{"compound": "HgCd₂Se₂S", "space_group": "Cmc2₁", "system": "electrons", "method": "r²SCAN + SOC", "remark": "The undoped crystal's own electrons and holes change the coefficient by 10 μV/K or more up to 10¹⁸ per cm³ at 900 K, and the second set's often at heavier doping and lower temperature too. Those values hang on the gap, and on giving electrons and holes the same relaxation time. r2SCAN usually makes a gap too narrow. HSE06 gives these bands a gap of 1.11 eV", "Seebeck coefficient at 900 K (doping 1e+18 per cm³) [μV/K]": -304, "Seebeck coefficient at 900 K (doping 1e+19 per cm³) [μV/K]": -157}